[r2SCAN] weberite-type La3TaO7: net moment per formula unit = 0.00 μB
[r2SCAN+rVV10] 2H-VTe2: magnetic moment per formula unit = 0.00 μB
[PBE] BaFe2Al9 (P6/mmm): net magnetic moment per f.u. = 0.00 μ_B
[PBE] La2MgSiS6 (P21/c): magnetic moment per formula unit = 0.00 μB
[r2SCAN] MnFePt (Imm2) (remark: not the ground state): net magnetisation = 7.16 μB per formula unit
[r2SCAN] BaYb3O4 (Pm-3m): net magnetic moment = 0.00 μB per formula unit
[r2SCAN] TiTcSn4 (I4/mcm): total spin moment = 0.00 μB/formula unit
[r2SCAN] WCrSi4C6 (P3m1) (remark: another spin order may be lower): total spin moment = 2.05 μB/formula unit
[PBEsol] FePt4Pd4 (I4/mmm): total spin moment per formula unit = 5.45 μB
[r2SCAN+U] MgNiMnO4 (Cmmm): net magnetic moment = 0.00 μB/formula unit
[r2SCAN+rVV10] TiAsS (Immm): magnetic moment = 0.00 μB per formula unit
[r2SCAN] Ca3LaNi2 (C2/m): total magnetic moment = 0.02 μB per formula unit
[r2SCAN] Fe2RuRh (Fm-3m): total magnetic moment per formula unit = 9.02 μB
[r2SCAN] Hf2ReB2 (P4/mbm): net magnetisation = 0.00 μB per formula unit
[PBE] CdHfO3 (Cmcm): net magnetic moment = 0.00 μB per formula unit
[LDA] MnCo3Pt2Ni2 (P-4m2) (remark: another spin order may be lower): net magnetisation = 10.17 μB per formula unit